DFT results

According to r2SCAN meta-GGA, CaHgO2 (#166) (at 600 K) has a frequency below which heat is carried in 100 nm grains (50%) of 79 cm-1 and a frequency below which heat is carried in 100 nm grains (90%) of 210 cm-1.
At the r2SCAN with HSE06 band edges level, a Li_Sr center in InO6Sr2Ta (#87) (remark: The perfect crystal gains by a distortion that a defect or a carrier set off in another calculation, so it is probably unstable at 0 K, and these numbers are for the undistorted form) shows an emission width at 300 K (electron capture at charge 0) of 0.68 eV.
At the AM05 level, BaCdPd2 (#59) (remark: doubtful: it includes the strain energy of another functional's geometry) shows an energy of formation of -0.44 eV/atom.
At the r2SCAN meta-GGA level, Ag4BaGa2 (#65) shows a colour CIELAB (L*) of 82, a colour CIELAB (a*) of -2, a colour CIELAB (b*) of 1 and a colour CIELAB (C*) of 2.
According to PET-OMat-S (machine-learned potential), Fe2Ir3 (R-3m) has an elastic constant C44 of 115.0 GPa, a Poisson's ratio (Hill average) of 0.147, a longitudinal speed of sound in a polycrystal of 4.466 km/s, a transverse speed of sound in a polycrystal of 2.873 km/s and an elastic Debye temperature of 393.4 K.
According to r2SCAN meta-GGA, AsNaO9W2 (#19) has a nearest neighbours (As–O) of 1.66 Å, a nearest neighbours (W–O) of 1.71 Å and a nearest neighbours (Na–O) of 2.38 Å.
At the r2SCAN+U and HSE06 level, FeNi2O6Ta (#146) shows a strongest infrared line of 386 cm-1, a strongest infrared line's intensity of 1560 km/mol, a total infrared intensity of 9842 km/mol and a highest polar longitudinal frequency of 790 cm-1.
According to r2SCAN meta-GGA, LaF (P21/c) (remark: the magnetic order is undecided) has a net moment of 0.01 μB/atom.
According to r2SCAN+rVV10, BrClGd2O2 (#99) has a mean Bader basin volume (Gd) of 15.2 Å³, a mean Bader basin volume (O) of 12.0 Å³, a mean Bader basin volume (Br) of 30.1 Å³ and a mean Bader basin volume (Cl) of 25.9 Å³.
At the TASK level, BeGe2O5 (#58) shows a calculated band gap of 4.86 eV.
According to r2SCAN meta-GGA, Pt3S8V2 (#55) has a volume of 19.2 Å³/atom.
According to vdW-DF-cx, InPd2 (#2) has a calculated band gap of 0.00 eV.
According to r2SCAN+rVV10 with HSE06 band edges, a F_S center in InS3Sc (#36) (site 4a at 0 0.06 0.75, in the growth that favours it most) has a formation energy with Fermi level at valence band top (charge +1) of -0.14 eV and a formation energy with Fermi level at valence band top (charge -1) of 3.18 eV.
At the r2SCAN meta-GGA level, the (101) surface of Cs3(HSeO4)(SeO4) (P21/m) (ending in 2 O (out of SeO2) over Cs, Se (out of SeO2) and O) shows a filled surface states above valence top of 0.33 eV and a tensile surface stress averaged over directions of 0.2 N/m.
According to r2SCAN meta-GGA, M'-type terbium tantalate has a bulk modulus of 165 GPa.
According to r2SCAN meta-GGA, anhydrite (calcium sulfate) (at 600 K) has a frequency below which heat is carried (90%) of 214 cm-1.